Simulation summary

Pd4Sr7O15 [Pc, monoclinic] was studied in r2SCAN shifted to the HSE06 gap, where its refractive index at 589 nm nearly normal to the bc plane equals 2.41, its RI at 589 nm (along b) equals 2.47 and its n(589 nm) at 5° from c equals 2.60.
Within r2SCAN+U shifted to the HSE06 gap, PdMnBa2O6 [R-3m, rhombohedral] is found to have a refractive index for 589 nm light polarised normal to the c axis of 3.40 and a refractive index nc at 589 nm of 3.13.
Within r2SCAN shifted to the HSE06 gap, Ra2HIO6 [Cm, monoclinic] is found to have a refractive index n at 6° from [100] (λ = 589 nm) of 1.83, a RI at 589 nm (along b) of 1.85 and an index of refraction at 589 nm almost perpendicular to the ab-plane of 1.85.
C8H14N6S2Zn [P-1] was studied in r2SCAN+rVV10 shifted to the HSE06 gap, where its n(589 nm) at 47° from c equals 1.67, its refractive index at 589 nm for light polarized at 46° to b equals 2.08 and its refractive index n at 40° from [100] (λ = 589 nm) equals 2.69.
NiFr6Si2O8 [P-1, triclinic] was studied in r2SCAN+U shifted to the HSE06 gap, where its n(589 nm) at 42° from c equals 1.79, its refractive index n at 27° from [100] (λ = 589 nm) equals 1.80 and its n(589 nm) at 48° from c equals 1.83.
BiZnLaO [P4/nmm, tetragonal] was studied in r2SCAN shifted to the HSE06 gap, where its refractive index for 589 nm light polarised normal to the c axis equals 4.58 and its refractive index nc at 589 nm equals 3.95.
Na4Au2SbP [Amm2] was studied in r2SCAN shifted to the HSE06 gap, where its real part of the refractive index for E ∥ a at 589 nm equals 1.92, its RI at 589 nm (along b) equals 3.00 and its refractive index nc at 589 nm equals 4.25.
ordered AuGaSe0.5S1.5 [C2, monoclinic] was studied in r2SCAN shifted to the HSE06 gap, where its refractive index n at 7° from [100] (λ = 589 nm) equals 2.67, its RI at 589 nm (along b) equals 2.86 and its index of refraction at 589 nm almost perpendicular to the ab-plane equals 3.19.
CrCuBaF7 [C2, monoclinic] was studied in r2SCAN+U shifted to the HSE06 gap, where its index of refraction at 589 nm almost perpendicular to the ab-plane equals 1.56, its RI at 589 nm (along b) equals 1.56 and its refractive index n at 5° from [100] (λ = 589 nm) equals 1.57.
Within r2SCAN+rVV10 shifted to the HSE06 gap, C5H10Cl2CuN4 [P-1] is found to have a n(589 nm) at 21° from c of 1.55, a refractive index at 589 nm for light polarized at 33° to b of 1.73 and a refractive index n at 30° from [100] (λ = 589 nm) of 1.78.
AlAuTe2 [P-1, triclinic] was studied in r2SCAN+rVV10 shifted to the HSE06 gap, where its refractive index n at 12° from [100] (λ = 589 nm) equals 3.32, its n(589 nm) at 10° from c equals 3.66 and its principal refractive index at 589 nm approximately along b* equals 4.12.
ScCe3K4S8 [R-3m, rhombohedral] was studied in r2SCAN+rVV10 shifted to the HSE06 gap, where its refractive index for 589 nm light polarised normal to the c axis equals 2.15 and its refractive index nc at 589 nm equals 2.01.
ThGeI6 [P-31m] was studied in r2SCAN+rVV10 shifted to the HSE06 gap, where its refractive index for 589 nm light polarised normal to the c axis equals 2.45 and its refractive index nc at 589 nm equals 2.64.
Co2SiO4 [Imma, orthorhombic] was studied in r2SCAN+U shifted to the HSE06 gap, where its real part of the refractive index for E ∥ a at 589 nm equals 1.93, its RI at 589 nm (along b) equals 1.92 and its refractive index nc at 589 nm equals 1.90. Experiment gives it a refractive index of 1.95 (beta (modified spinel), at 589 nm, greatest principal value) and a refractive index of 1.93 (beta (modified spinel), at 589 nm, middle principal value).
MnMgGe2O6 [C2/c, monoclinic] was studied in r2SCAN+U shifted to the HSE06 gap, where its refractive index at 589 nm for light polarized at 5° to b equals 1.83, its refractive index n at 33° from [100] (λ = 589 nm) equals 1.83 and its n(589 nm) at 45° from c equals 1.86.
CuGd2CsTeS3 [Cmcm, orthorhombic] was studied in r2SCAN+rVV10 shifted to the HSE06 gap, where its real part of the refractive index for E ∥ a at 589 nm equals 2.77, its RI at 589 nm (along b) equals 2.57 and its refractive index nc at 589 nm equals 2.68.
Bi2CeLi2Na [P-3m1, trigonal] was studied in r2SCAN+rVV10 shifted to the HSE06 gap, where its refractive index for 589 nm light polarised normal to the c axis equals 3.87 and its refractive index nc at 589 nm equals 3.67.
Within r2SCAN+rVV10 shifted to the HSE06 gap, GaBaLiSb2 [I-4m2, tetragonal] is found to have a refractive index for 589 nm light polarised normal to the c axis of 3.82 and a refractive index nc at 589 nm of 4.27.
Within r2SCAN+rVV10 shifted to the HSE06 gap, C20H14O2 [P-1, triclinic] is found to have a refractive index at 589 nm for light polarized at 53° to b of 1.61, a n(589 nm) at 51° from c of 2.02 and a n(589 nm) at 40° from c of 2.11.
Within r2SCAN+U+rVV10 shifted to the HSE06 gap, K2Co(CO3)2·4H2O [P2_1/c, monoclinic] is found to have a refractive index at 589 nm nearly normal to the bc plane of 1.54, a RI at 589 nm (along b) of 1.57 and a n(589 nm) at 5° from c of 1.60.
Pu2CeRb3S6 [C2/m, monoclinic] was studied in r2SCAN+rVV10 shifted to the HSE06 gap, where its index of refraction at 589 nm almost perpendicular to the ab-plane equals 2.01 and its RI at 589 nm (along b) equals 2.25.
Within r2SCAN shifted to the HSE06 gap, RhLiP4O12 [C2/c, monoclinic] is found to have a refractive index n at 42° from [100] (λ = 589 nm) of 1.71, a RI at 589 nm (along b) of 1.72 and a n(589 nm) at 15° from c of 1.77.
Within r2SCAN+U shifted to the HSE06 gap, Rb3V(PO4)2 [P-3m1] is found to have a refractive index for 589 nm light polarised normal to the c axis of 1.71 and a refractive index nc at 589 nm of 1.68.
Within r2SCAN+U shifted to the HSE06 gap, CeFeP2O8 [P-3, trigonal] is found to have a refractive index for 589 nm light polarised normal to the c axis of 1.82 and a refractive index nc at 589 nm of 1.87.